First-principles data

We ran r²SCAN on Al2Pt6Ni [Fmmm] and found that its elastic stiffness C11 is 313 GPa, its elastic stiffness C12 is 190 GPa, its elastic stiffness C13 is 206 GPa, its elastic stiffness C22 is 306 GPa, its elastic stiffness C23 is 186 GPa and its elastic stiffness C33 is 312 GPa.

We ran r²SCAN on Ti3O3N2 [Cm] (remark: signs depend on the cell's orientation) and found that its lattice-mediated part of the Pockels coefficient r62 is 3.78 pm/V, its lattice-mediated part of the Pockels coefficient r11 is 3.30 pm/V, its lattice-mediated part of the Pockels coefficient r33 is 3.90 pm/V, its lattice-mediated part of the Pockels coefficient r53 is -2.56 pm/V, its lattice-mediated part of the Pockels coefficient r23 is 2.82 pm/V and its lattice-mediated part of the Pockels coefficient r21 is 1.72 pm/V.